Computed values

When the 189Os Mössbauer spectrum of Ca2YOsO6 in P21/c is calculated with DFT-r2SCAN, the Os IS (vs. 189Ir source) is -0.09 mm/s. When the 189Os Mössbauer resonance in RbBa2OsO6 in P2_1/c, #14 is calculated with DFT-r2SCAN, the Os IS (vs. 189Ir source) is -1.89 mm/s. When the 189Os Mössbauer spectrum of OsSi in Pm-3m is calculated with DFT-r2SCAN, the Os IS (vs. 189Ir source) is 0.74 mm/s and the quadrupole coupling eQV_zz at the Os site is 0.00 mm/s. When the 189Os Mössbauer spectrum of K4OsO4 in C2/m is calculated with DFT-r2SCAN, the Os IS (vs. 189Ir source) is -2.06 mm/s.